Computed values

According to HSE06, PbSi$_{3}$Sn$_{4}$ in R3m (remark: without LO-TO splitting) has a highest zone-center phonon frequency of 449 cm-1.
According to EAM (force field), WPtAg in P4/nmm (remark: without LO-TO splitting) has a highest zone-center phonon frequency of 174 cm-1.
According to r2SCAN, Ga$_{4}$In$_{3}$Sr$_{11}$ in Fm$\bar{3}$m (remark: without LO-TO splitting) has a highest zone-center phonon frequency of 198 cm-1.
According to PBEsol, Mg4Se3Te in Cm (+1% uniaxial strain along [010], other dimensions held) (remark: without LO-TO splitting) has a highest zone-center phonon frequency of 299 cm-1.
According to r2SCAN, La$_{3}$OY in Pm$\bar{3}$m (at 1.5 GPa) (remark: without LO-TO splitting) has a highest zone-center phonon frequency of 282 cm-1.
According to PBEsol, Co$_{2}$Mg$_{3}$Mn in P4/mmm (remark: without LO-TO splitting) has a highest zone-center phonon frequency of 327 cm-1.
At the HSE06 level, Bi$_{4}$La$_{3}$Y in Cmmm (+2.25% shear strain between [100] and [001]) (remark: without LO-TO splitting) shows a highest zone-center phonon frequency of 151 cm-1.
According to PBEsol, AgAuZr$_{2}$ in Cmmm (remark: without LO-TO splitting) has a highest zone-center phonon frequency of 210 cm-1.
At the r2SCAN level, Ba$_{4}$O$_{15}$Sn$_{5}$Sr in P4/mmm (remark: without LO-TO splitting) shows a highest zone-center phonon frequency of 783 cm-1.
At the r2SCAN+rVV10 level, Rb6IBr5 in C2/m (remark: without LO-TO splitting) shows a highest zone-center phonon frequency of 108 cm-1.
At the r2SCAN level, BiO$_{2}$Y$_{2}$ in I4/mmm (remark: without LO-TO splitting) shows a highest zone-center phonon frequency of 537 cm-1.
At the SevenNet-l3i5 (machine-learned potential) level, AlC$_{2}$SiZr$_{4}$ in P$\bar{6}$m2 (remark: without LO-TO splitting) shows a highest zone-center phonon frequency of 507 cm-1.